First-principles data

When the (101̄0) Mo1 Ru3 surface in P6₃/mmc (2 Ru termination above MoRu) is calculated with r2SCAN, the mean tensile surface stress (τ_11 + τ_22)/2 is 2.9 N/m. We ran r2SCAN+rVV10 on the (110) Ba2 Li1 N1 surface in P4₂/nmc (Ba termination above N) and found that its mean tensile surface stress (τ_11 + τ_22)/2 is 0.1 N/m. When the (100) Ga2 Mg8 Zn1 surface in C2/m (Mg termination above Ga, Mg and Mg) is calculated with r2SCAN, the mean tensile surface stress (τ_11 + τ_22)/2 is 0.1 N/m. When the (100) Nb1 P1 Zr1 surface in Pnma (P termination above Nb) is calculated with r2SCAN, the mean tensile surface stress (τ_11 + τ_22)/2 is 2.2 N/m. We ran r2SCAN on the (100) Co5 La1 P3 surface in Cmcm (Co5 La1 P3 termination above Co5 La1 P3) and found that its mean tensile surface stress (τ_11 + τ_22)/2 is 0.9 N/m. We ran r2SCAN+U+rVV10 on the (110) Cl6 Rb2 W1 surface in C2/m (RbCl₃ termination above W) and found that its mean tensile surface stress (τ_11 + τ_22)/2 is 0.1 N/m. We ran r2SCAN+rVV10 on the (101̄2) Ca1 La2 Se3 surface in P3̄m1 (Ca1 La2 Se3 termination above Ca1 La2 Se3) and found that its mean tensile surface stress (τ_11 + τ_22)/2 is 1.1 N/m. We ran r2SCAN on the (100) La1 P2 Rh2 surface in P4/nmm (La1 P2 Rh2 termination above La1 P2 Rh2) and found that its mean tensile surface stress (τ_11 + τ_22)/2 is 1.9 N/m. When the (101̄0) Ga1 Ni2 surface in P6₃/mmc (a half-occupied layer of Ni termination above NiGa) is calculated with r2SCAN, the mean tensile surface stress (τ_11 + τ_22)/2 is 2.2 N/m. We ran r2SCAN+rVV10 on the (001) Ba7 Se5 Te1 surface in Cmcm (a half-occupied layer of BaTe termination above Ba) and found that its mean tensile surface stress (τ_11 + τ_22)/2 is 0.0 N/m. We ran r2SCAN on the (101̄0) C14 Laves phase TaCo₂ surface (Ta₂Co termination above 2 Co) and found that its mean tensile surface stress (τ_11 + τ_22)/2 is 2.3 N/m. We ran r2SCAN on the (112) Mn1 P1 Ta1 surface in Pnma (MnP₂ termination above Ta) and found that its mean tensile surface stress (τ_11 + τ_22)/2 is 1.3 N/m. When the (110) surface of ZrCo4Zn in F-43m (ending in half a plane of Co over ZrCo2Zn) is calculated with r2SCAN, the mean tensile surface stress (τ_11 + τ_22)/2 is 2.2 N/m. When the (010) In1 N1 Zr3 surface in Cmcm (a half-occupied layer of In termination above 2 Zr) is calculated with r2SCAN, the mean tensile surface stress (τ_11 + τ_22)/2 is 3.0 N/m. When the (111) surface of Pr3AlN in Pm-3m (ending in half a plane of N over Pr3Al) is calculated with r2SCAN+rVV10, the mean tensile surface stress (τ_11 + τ_22)/2 is 0.8 N/m. When the (111) C1 Sc6 Sn2 surface in Fm3̄m (Sc₃Sn termination above C) is calculated with r2SCAN, the mean tensile surface stress (τ_11 + τ_22)/2 is 1.1 N/m. We ran r2SCAN on the (0001) Cu1 Gd1 Ge1 surface in P6₃/mmc (a half-occupied layer of Gd termination above CuGe) and found that its mean tensile surface stress (τ_11 + τ_22)/2 is 0.3 N/m. We ran r2SCAN on the (10-4) surface of Sc6Se2S in P21/c (ending in Se over Sc) and found that its mean tensile surface stress (τ_11 + τ_22)/2 is 0.9 N/m. When the (001) Ba2 F2 O2 Pd1 surface in I4/mmm (a half-occupied layer of F termination above Ba) is calculated with r2SCAN, the mean tensile surface stress (τ_11 + τ_22)/2 is 3.1 N/m. We ran r2SCAN on a (101̄4)-oriented surface of silver indium disulfide (AgInS₂) in R3̄m (AgInS₂ termination above AgInS₂) and found that its mean tensile surface stress (τ_11 + τ_22)/2 is 1.4 N/m. We ran r2SCAN on the (100) Au1 Ba1 surface in Pnma (Au termination above Ba) and found that its mean tensile surface stress (τ_11 + τ_22)/2 is -0.1 N/m. We ran r2SCAN+rVV10 on the (110) As1 Hg1 S3 Tl1 surface in Cmce (Tl termination above S and 2 S) and found that its mean tensile surface stress (τ_11 + τ_22)/2 is 0.2 N/m. We ran r2SCAN on the (110) surface of CoSb2 in Pnnm (ending in Sb over Sb and 2 Co) and found that its mean tensile surface stress (τ_11 + τ_22)/2 is 0.6 N/m. When the (111) ordered CaZr₀.₅Ti₀.₅N₂ surface in P2/m (2 N termination above Ca₂ZrTi) is calculated with r2SCAN, the mean tensile surface stress (τ_11 + τ_22)/2 is 1.5 N/m.